Calculated properties

glassy 60Al2O3–32GeO2–8ZrO2 (mol%) by r2SCAN+rVV10 (remark: a learned potential made the glass) → high-frequency dielectric constant ε∞ 3.02, static permittivity εs 9.53
GaK3Te3(010) in P21/c, outermost layer KTe, subsurface KTe and K, from the bulk band edges by HSE06 → surface ionization energy 4.81 eV
amorphous Mg35Si30B27Al8 oxide by r2SCAN+rVV10 (remark: a learned potential made the glass) → high-frequency dielectric constant ε∞ 2.47, static permittivity εs 7.11
glassy 68.7HfO2–22.7La2O3–8.6SiO2 (mol%) by r2SCAN+rVV10 (remark: a learned potential made the glass) → density ρ 7.662 g/cm3, Young's modulus (Y) 106.304 GPa, average number of nearest neighbors per cation 6.349, average bond length 2.247 Å, formation energy E_f -3.703 eV/atom
hübnerite (WMnO4) by B3LYP → spin magnetic moment μS on the manganese atom 4.19 μB; vs measured: ordered moment = 4.42 μB (for Mn)
CsKPdCl6 in P312 by r2SCAN+rVV10 shifted to the HSE06 gap → static index of refraction (electronic only) 1.81, high-frequency dielectric constant 3.28, refractive index n (λ = 589 nm) 1.92, Δn (long-wavelength limit) 0.002, birefringence at 589 nm 0.005, constringence 8.1
BeCd3S4 in I-42m, S monovacancy (V_S) by r2SCAN with HSE06 band edges → ZPL for capture of a valence-band hole (initial charge state +1) 1.60 eV, reorganisation energy λ for hole capture by a centre of charge +1 1.31 eV, mean energy of the phonons coupled to hole capture by a centre of charge +1 14 meV, lower-bound estimate of the Huang–Rhys parameter S for hole trapping in charge state +1 94.4, classical hole capture barrier from the configuration coordinate diagram (initial charge +1) 0.02 eV
NdAgP4O12 in P21/c by r2SCAN shifted to the HSE06 gap → static index of refraction (electronic only) 1.64, high-frequency dielectric constant 2.69, refractive index n (λ = 589 nm) 1.65, Δn (long-wavelength limit) 0.035, birefringence at 589 nm 0.036, constringence 74
Au2Tl2P2Se6 in C2/m, free holes by HSE06 + SOC → Seebeck coefficient S at T = 600 K and doping concentration 1e+18 cm⁻³ 648 uV/K, Seebeck coefficient S at T = 600 K and doping concentration 1e+19 cm⁻³ 450 uV/K, Seebeck coefficient S at T = 600 K and doping concentration 1e+20 cm⁻³ 257 uV/K, Seebeck coefficient S at T = 600 K and doping concentration 1e+21 cm⁻³ 83 uV/K
ordered ZnTe0.8S0.2 in Imm2, interstitial S (S_i) by r2SCAN+rVV10 with HSE06 band edges (remark: further charges may be stable) → (−2/0) transition level above the valence band 1.70 eV, (−2/0) transition level below the conduction band 0.27 eV
Ti4Mn3LaO12 in Im-3 by r2SCAN+U → V/N 10.9 Å³ per atom
Pd3BaSb4(011) in Cmcm by r2SCAN → E_vac − EF 4.02 eV
InPbF4 in P-1 by r2SCAN → r2SCAN Eg w/o SOC 3.07 eV
PdNiP in P4/nmm by r2SCAN → abs. cross section per particle volume (small sphere in water, 400–700 nm) 16 μm²/μm³, abs. cross section per particle volume (small sphere in water, 700–1350 nm) 9.8 μm²/μm³
Cu2Ni5SiB2 in P4/mbm by r2SCAN → absorptive part of the interband relative permittivity at 0.5 eV 77, absorptive part of the interband relative permittivity at 0.75 eV 59, absorptive part of the interband relative permittivity at 1 eV 52, absorptive part of the interband relative permittivity at 1.25 eV 39, absorptive part of the interband relative permittivity at 1.5 eV 25, absorptive part of the interband relative permittivity at 2 eV 15
La2MnIr3 in R-3m, (0001) surface, ending in Mn over La and, on the other side, ending in La over 3 Ir by r2SCAN → averaged surface energy E_surf 1.54 J m⁻², mean direction-averaged surface stress (tensile positive) 3.1 N/m
Mn2As in P4/nmm by r2SCAN → plasma energy ħω_p 2.96 eV, rms electron group velocity at EF 3.49 ×10⁵ m/s, product of electrical resistivity ρ and carrier mean free path λ 20.8 ×10⁻¹⁶ Ω m², plasma frequency along the direction where it is lowest 1.63 eV, plasma frequency along the direction where it is highest 3.43 eV, ρ × λ (best axis) 16.1 ×10⁻¹⁶ Ω m²
Co2Hf3Si3 in Cmcm by r2SCAN → μ_Co 0.67 μB
MgSr2TeO6 in C2/m by HSE06 → calculated smallest valence-to-conduction band separation at the same k-point 4.73 eV, calculated band gap in the presence of spin-orbit coupling 4.73 eV, density ρ 5.66 g/cm3, decomposition energy (negative if stable) -51 meV/atom
amorphous Si85Ca15 oxide by r2SCAN+rVV10 (remark: a learned potential made the glass; this method failed its lab check; its conductivities tend to be low) → Allen-Feldman thermal conductivity at 600 K 1.07 W m-1 K-1
RhY2Si2 in P4/mbm by PBEsol → lowest zone-center optical phonon frequency (negative if imaginary) 30.97 cm-1
MoP5O15 in P21/m by r2SCAN+U+rVV10 → magnetization M 0.05 μB/atom
AlKSeTe in I212121, +3.6% strain along [010], no Poisson relaxation by LDA → strain energy 6.972 meV/atom, σ_uniaxial (tensile > 0) 1.949 GPa
CdIn2Se4 in I-42m by r2SCAN+rVV10 → bulk modulus B0 35 GPa
TiNi4S4 in I-42m by r2SCAN → Vzz(Ti) 0.50 ×10²¹ V/m², asymmetry parameter of the electric field gradient at Ti 0.00, Ti quadrupolar coupling magnitude 3.00 MHz, highest Ti NQR frequency 0.642 MHz, Vzz(S) -4.00 ×10²¹ V/m², asymmetry parameter of the electric field gradient at S 0.03
Ag3RbBr4 in I-42m by r2SCAN + SOC → r2SCAN-calculated gap including spin-orbit effects 1.19 eV
Rh3Pt4Cu2 in C2/m by r2SCAN → abs. cross section per particle volume (small sphere in water, 400–700 nm) 9.6 μm²/μm³, abs. cross section per particle volume (small sphere in water, 700–1350 nm) 1.9 μm²/μm³
Ga2AlCu2NiZrSc2 in Amm2 by PBEsol → density of states within about 0.4 eV of the Fermi energy 0.672 states/eV per atom, highest Γ-point phonon frequency of the simulation cell 311.9 cm-1
B20 AlPt, ε_[001] = -1.6%, uniaxial by r2SCAN → V/N 14.4 Å³ per atom
TaAlBa2S6 in R-3m by r2SCAN → E_f -1.70 eV/atom
V3P in P42/n by r2SCAN → bulk modulus B0 214 GPa
TaCu3Te4 in P-43m, Fe dopant on a Ta site (Fe_Ta), at the defect's most favorable μ limit by r2SCAN+rVV10 with HSE06 band edges → formation energy at the VBM for charge state +1 0.08 eV, formation energy at the VBM for charge state 0 0.43 eV, formation energy at the VBM for charge state -1 1.21 eV, formation energy at the VBM for charge state -2 2.43 eV